{"compound": "CuIn2SbSe2", "space_group": "I-4m2", "method": "DFT (PBEsol)", "unit-cell volume [Å³]": 328.5, "number of atoms in the cell": 12}
{"compound": "Mo2S3Se", "space_group": "P3m1", "method": "PET-OMat-S+D3(BJ) (machine-learned potential)", "unit cell volume [Å³]": 107.9, "number of formula units Z": 1}
{"compound": "NbMoCSi", "space_group": "R3m", "method": "PET-MAD-S 1.6 (machine-learned potential)", "volume of the conventional unit cell (hexagonal axes, Z = 3) [Å³]": 162.0, "volume per atom [Å³]": 13.50}
{"compound": "Hf3TiMn3Ir", "space_group": "Pmmm", "method": "HISS", "volume of the conventional unit cell [Å³]": 125.1, "number of atoms in the cell": 8}
{"compound": "Ag2Ni3As", "space_group": "R-3m", "method": "DFT (PBEsol)", "conventional cell volume (hexagonal axes) [Å³]": 237.2, "number of atoms in the cell": 18}
{"compound": "TaNi5", "space_group": "F-43m", "method": "r2SCAN meta-GGA", "volume of the conventional unit cell [Å³]": 276.8, "number of formula units Z": 4, "volume per atom [Å³]": 11.53}
{"compound": "CuAgCdSnS2Se2", "space_group": "P1", "method": "DFT (PBEsol)", "cell volume [Å³]": 190.1, "number of formula units Z": 1}
{"compound": "FeCl2F", "space_group": "Immm", "method": "r2SCAN+U+rVV10", "cell volume V [Å³]": 333.1, "number of atoms in the cell": 16, "volume per atom [Å³]": 20.82}
{"compound": "C16 Zr2Ni", "method": "PET-OMat-S (machine-learned potential)", "unit cell volume [Å³]": 221.4, "number of atoms in the cell": 12}
{"compound": "WHf2MoSe8", "space_group": "Pmm2", "method": "rev-vdW-DF2", "conventional cell volume [Å³]": 274.6, "number of formula units Z": 1, "volume per atom [Å³]": 22.88}
{"compound": "La2MnAlS6", "space_group": "P21/c", "method": "r2SCAN meta-GGA", "volume of the conventional unit cell [Å³]": 422.4, "number of formula units Z": 2, "volume per atom [Å³]": 21.12}
{"compound": "TaWRe2P4", "space_group": "Fmm2", "method": "r2SCAN meta-GGA", "volume of the unit cell [Å³]": 463.7, "number of formula units Z": 4, "volume per atom [Å³]": 14.49}